{"formula": "InGaZnO4 (indium gallium zinc oxide)", "sg": "P2/m", "case": "vacancy-zinc pair (V(In)–Zn(Ga)), ordered alloy structure", "xc": "HSE06", "remark": "Zn_Ga–v_In(-4) can rearrange into a lower defect; Zn_Ga–v_In(-4) may not be converged; Zn_Ga–v_In can rearrange into a lower defect", "transition level above valence band (-3/-4) [eV]": 1.95, "transition level below conduction band (-3/-4) [eV]": 1.04}
{"formula": "Co2MnS4", "sg": "Imma", "xc": "r2SCAN", "volume [Å³/atom]": 16}
{"formula": "Ca8Mn8AlSi7O32", "sg": "P1", "xc": "HSE06", "theoretical band gap [eV]": 2.5}
{"formula": "BaFe2O3(OH)2·9H2O", "sg": "P-1", "xc": "HSE06+D3", "volume [Å³/atom]": 9}
{"formula": "Sr3Ta2MoO9", "sg": "P-3m1", "xc": "r2SCAN+U", "mean Bader basin volume (Sr) [Å³]": 16.6, "mean Bader basin volume (Ta) [Å³]": 9.2, "mean Bader basin volume (Mo) [Å³]": 11.6, "mean Bader basin volume (O) [Å³]": 13.2}
{"formula": "Pt(111) on a NbRu(101) substrate", "xc": "r2SCAN+rVV10", "work of separation [J/m²]": 5.26, "shortest distance across [Å]": 2.55, "contact potential [eV]": 1.30}
{"formula": "Pd5Cu3", "sg": "P4/mmm", "xc": "r2SCAN+SOC", "density of states within about 0.2 eV of the Fermi level [states/eV per atom]": 0.915}
{"formula": "Ir2AuB2", "sg": "I4/mmm", "xc": "r2SCAN", "elastic constant (C11) [GPa]": 357, "elastic constant (C12) [GPa]": 127, "elastic constant (C13) [GPa]": 176, "elastic constant (C33) [GPa]": 344, "elastic constant (C44) [GPa]": 107, "elastic constant (C66) [GPa]": 74.9}
{"formula": "Ba2MnCrO6", "sg": "C2/m", "xc": "r2SCAN+U shifted to the HSE06 gap", "refractive index at long wavelengths": 2.14, "electronic permittivity": 4.59, "refractive index at 589 nm": 2.23, "birefringence at long wavelengths": 0.267, "birefringence at 589 nm": 0.325, "onset of direct absorption at 1 per μm [eV]": 2.69}
{"formula": "C12H9ClFNO3", "sg": "P-1", "xc": "r2SCAN+rVV10", "bulk modulus [GPa]": 15}
{"formula": "I-copper tungsten sulfide", "case": "tungsten-site vacancy (V(W))", "xc": "r2SCAN+rVV10 with HSE06 band edges", "remark": "further charges may be stable", "unpaired electrons (charge 0)": 0.00, "unpaired electrons (charge -1)": 1, "unpaired electrons (charge -2)": 0.00}
{"formula": "AsP3", "sg": "Cm", "case": "at 600 K", "xc": "r2SCAN+rVV10", "cubic forces at classical thermal displacements percent of harmonic": 21, "four phonon percent of heat carrying phonons scattering": 19, "tunnelling percent of conductivity": 1}
{"formula": "Ba2Pt3CuZn4", "sg": "P-4m2", "xc": "r2SCAN", "plasma frequency [eV]": 3.91, "rms Fermi velocity [×10⁵ m/s]": 5.81, "resistivity times mean free path [×10⁻¹⁶ Ω m²]": 20.0, "lowest plasma frequency [eV]": 2.91, "highest plasma frequency [eV]": 4.33, "resistivity times mean free path along best axis [×10⁻¹⁶ Ω m²]": 16.7}
{"formula": "Ti5Sn3N", "sg": "P6_3/mcm", "xc": "r2SCAN", "reflectance (450 nm) [%]": 49, "reflectance (550 nm) [%]": 47, "reflectance (633 nm) [%]": 48, "reflectance (650 nm) [%]": 49}
{"formula": "Ba4FeRuO8", "sg": "Cmmm", "xc": "r2SCAN+U", "volume [Å³/atom]": 15}
{"formula": "Cu(C4H4N2)(SCN)", "sg": "P2_1", "case": "phosphorus atom occupying a nitrogen lattice site (P(N)), 2a site (0.23, 0.88, 0.29), in equilibrium with the host's decomposition products", "xc": "r2SCAN+rVV10 with HSE06 band edges", "formation energy with Fermi level in mid gap [eV]": 0.94}
{"formula": "2H-WSe2", "sg": "P63/mmc", "case": "P on Se's site next to interstitial H", "xc": "HSE06", "remark": "shallow levels aren't counted", "only stable charge [e]": 0}
{"formula": "VO2", "sg": "Pca21", "case": "(010) surface, ending in O over V, O and O, from the bulk band edges", "xc": "HSE06", "surface electron affinity [eV]": 5.6}
{"formula": "Li3PaU2S6", "sg": "C2/m", "xc": "r2SCAN", "states at Fermi level with spin-orbit coupling [per eV per atom]": 0.25}
{"formula": "Pd16B3(100)", "sg": "C2/c", "xc": "r2SCAN", "surface energy [J/m2]": 1.7}
{"formula": "Rb2MoO3(SeO3)", "sg": "Pnma", "xc": "r2SCAN", "mean on site force constant (Rb) [N/m]": 37, "mean on site force constant (Mo) [N/m]": 810, "mean on site force constant (Se) [N/m]": 571, "mean on site force constant (O) [N/m]": 241}
{"formula": "Cs2LaPu3O12", "sg": "C2/m", "xc": "r2SCAN+U", "field gradient Vzz (Cs) [×10²¹ V/m²]": -6.25, "field gradient's asymmetry (Cs)": 0.13, "quadrupole coupling size (Cs) [MHz]": 0.518, "highest NQR line (Cs) [MHz]": 0.111, "field gradient Vzz (La) [×10²¹ V/m²]": 16.0, "field gradient's asymmetry (La)": 0.58}
{"formula": "NaCd2Zn2P3", "sg": "R-3m", "xc": "r2SCAN", "energy above hull [meV/atom]": 0.0, "cohesive energy [eV/atom]": 2.38, "density [g/cm³]": 4.69}
{"formula": "CaP2S6", "sg": "C2/c", "xc": "r2SCAN", "isochoric specific heat at 298 K [J/(g K)]": 0.648}
{"formula": "CsRbHfCl6", "sg": "P-31c", "xc": "r2SCAN+rVV10", "energy above hull [meV/atom]": 93, "cohesive energy [eV/atom]": 4.09, "density [g/cm³]": 3.19, "formation energy with spin-orbit coupling [eV/atom]": -2.293}
{"formula": "Y3GaS6(110)", "sg": "Cmc2_1", "case": "S termination above Y, from the bulk band edges", "xc": "HSE06", "surface electron affinity [eV]": 3.2}
{"formula": "TaNb3Ni4", "sg": "I4mm", "xc": "HSE06", "theoretical band gap [eV]": 0.0}
{"formula": "LaNi2P2", "sg": "I4/mmm", "case": "(001) surface, no spin", "xc": "r2SCAN", "surface energy [J/m2]": 1.2}
{"formula": "ScZrPd2", "sg": "P4/mmm", "xc": "r2SCAN", "absorption of a small sphere in water (400 to 700 nm) [μm²/μm³]": 29, "absorption of a small sphere in water (700 to 1350 nm) [μm²/μm³]": 5.5}
{"formula": "FeBe5(110)", "sg": "F-43m", "case": "2 Be termination above FeBe3", "xc": "r2SCAN", "work function [eV]": 4.4}
{"formula": "glassy W25O75 (at.%)", "case": "hydrogen atom occupying an oxygen site (H(O)), averaged over sites", "xc": "HSE06", "remark": "this method missed its lab check; a learned potential made the glass; only 1 of 6 sites gave a value", "vertical level above valence band (charge -1 to 0) [eV]": 2.39, "vertical level below conduction band (charge -1 to 0) [eV]": 1.46}
{"formula": "Y6IrSb2", "sg": "P-62m", "xc": "r2SCAN+rVV10", "nearest neighbours (Y–Ir) [Å]": 2.87, "nearest neighbours (Y–Sb) [Å]": 3.19}